Compound & Symmetry & Functional & Elastic stiffness C11 [GPa] & Elastic stiffness C12 [GPa] & Elastic stiffness C13 [GPa] & Elastic stiffness C22 [GPa] & Elastic stiffness C23 [GPa] & Elastic stiffness C33 [GPa] \\
\hline
orthorhombic Mg$_{5}$Ag$_{2}$ & Ibam, No. 72 & r2SCAN meta-GGA & 85.1 & 47.1 & 37.5 & 81.0 & 27.8 & 88.0 \\